DFT results

Task: estimate the PBEsol on HSE06 bands with spin–orbit coupling result for GaBP2 (P3m1).
Answer: hole mobility at 300 K (in the basal plane) 763.9 cm²/(V s), hole mobility at 300 K (along c) 393.6 cm²/(V s), hole mobility at 300 K (in the strained plane, on average) 763.9 cm²/(V s) and hole mobility at 300 K (normal to the strained plane) 393.6 cm²/(V s)

Q: What does r2SCAN meta-GGA give for Ba2PtH2 (I4/mmm)?
A: The density is 6.81 g/cm³, the energy above competing phases is 99 meV/atom and the cohesive energy is 3.53 eV/atom.

Task: estimate the r2SCAN meta-GGA result for Ti4V3C2N5 (I4/mmm).
Answer: formation energy -1.42 eV per atom

Task: estimate the r2SCAN meta-GGA result for GdMgAl4 (F-43m).
Answer: formation energy -0.26 eV per atom